DFT results

* SiGe3 (space group R-3m, no. 166): r2SCAN+rVV10 cell volume V (hexagonal axes) 525.0 Å³, number of formula units Z 6